Computed values

## Au2ZrMg (Fm-3m)
r²SCAN results
states at Fermi level with spin-orbit coupling: 0.49 per eV per atom

## CuPtCa (Imma)
r²SCAN results
states at Fermi level with spin-orbit coupling: 0.26 per eV per atom
cohesive energy with spin-orbit coupling: 4.39 eV/atom

## Au2PdSn (F-43m)
r²SCAN results
states at Fermi level with spin-orbit coupling: 0.41 per eV per atom

## Zn8Au5Pd (I-4)
r²SCAN results
states at Fermi level with spin-orbit coupling: 0.30 per eV per atom